Computed values

Q: What does rev-vdW-DF2 give for PtSeS [P3m1]?
A: The unit cell volume is 57.62 Å³ and the number of atoms in the cell is 3.

Q: What does PET-OMat-S (machine-learned potential) give for B3 aluminum arsenide?
A: The unit cell volume is 188.4 Å³ and the number of formula units Z is 4.

Task: estimate the SevenNet-l3i5 (machine-learned potential) result for TaBiPb2O6 [Fm-3m].
Answer: unit cell volume 636.5 Å³ and number of formula units Z 4

Q: What does PBE give for wurtzite BP [P63mc]?
A: The unit cell volume is 47.12 Å³, the number of formula units Z is 2 and the volume per atom is 11.78 Å³.

Task: estimate the PET-OMat-S (machine-learned potential) result for Ta3Ti3Ge2Si [P-62m].
Answer: unit cell volume 146.1 Å³, number of atoms in the cell 9 and volume per atom 16.23 Å³

Q: What does PBE give for cubic sodium tungstate?
A: The unit cell volume (56 atoms) is 788.2 Å³ and the volume per atom is 14.07 Å³.

Q: What does r2SCAN+U give for MgCuAs2O7 [P2_1/c]?
A: The unit cell volume (44 atoms) is 527.1 Å³.

Q: What does r2SCAN give for Pt3Ca2O8 [R-3m]?
A: The unit cell volume (hexagonal axes, 39 atoms) is 515.2 Å³.

Task: estimate the PBE result for VO2 [Fm-3m].
Answer: unit cell volume (12 atoms) 107.3 Å³

Q: What does HSEsol give for ZnMn2O4 [I41/amd]?
A: The unit cell volume is 293.4 Å³ and the number of formula units Z is 4.

Q: What does r2SCAN give for Zr4HfC4 [P-1]?
A: The unit cell volume (18 atoms) is 260.3 Å³.

Task: estimate the PET-OMAD-S (machine-learned potential) result for ordered Sn0.25Si0.75C [P3m1].
Answer: unit cell volume (8 atoms) 93.43 Å³

Task: estimate the PET-MAD-S 1.6 (machine-learned potential) result for delta-Al3Pd2.
Answer: unit cell volume 79.60 Å³ and number of formula units Z 1

Q: What does optB86b-vdW give for Y4P3Se [I4/mmm]?
A: The unit cell volume is 362.5 Å³, the number of formula units Z is 2 and the volume per atom is 22.66 Å³.

Q: What does EAM (force field) give for Cu3Al [Pmmn] (remark: doubtful: it relaxed to a cell whose proportions differ from the given one's by over 8%)?
A: The unit cell volume is 105.6 Å³, the number of atoms in the cell is 8 and the volume per atom is 13.20 Å³.

Q: What does r2SCAN give for HoPdAs [Pnma]?
A: The unit cell volume (Z = 4) is 226.7 Å³.

Task: estimate the SevenNet-l3i5+D3(BJ) (machine-learned potential) result for TaLaMg2O6 [C2/m].
Answer: unit cell volume 268.5 Å³ and number of formula units Z 2

Q: What does r2SCAN+rVV10 give for Ba2Zr3O8 [C2/m]?
A: The unit cell volume is 428.5 Å³ and the number of formula units Z is 2.

Task: estimate the mBEEF result for CaSrAsBr [R3m].
Answer: unit cell volume (hexagonal axes, Z = 3) 379.7 Å³ and volume per atom 31.64 Å³

Q: What does r2SCAN+rVV10+SOC give for In4GeSb2Se [I-42m]?
A: The unit cell volume (16 atoms) is 510.8 Å³.

Task: estimate the PET-MAD-S 1.6 (machine-learned potential) result for V5W4 [P-3m1].
Answer: unit cell volume 130.9 Å³ and number of formula units Z 1

Q: What does PET-OMat-S (machine-learned potential) give for Mo2Hf2CN3 [P-6m2]?
A: The unit cell volume is 89.94 Å³ and the number of formula units Z is 1.

Task: estimate the r2SCAN+rVV10 result for PtTl2Br4Cl2 [C2/m].
Answer: unit cell volume 504.0 Å³ and number of atoms in the cell 18

Task: estimate the MACE-MPA-0 (machine-learned potential) result for Ga2GeSe [I-42d].
Answer: unit cell volume 394.6 Å³, number of atoms in the cell 16 and volume per atom 24.66 Å³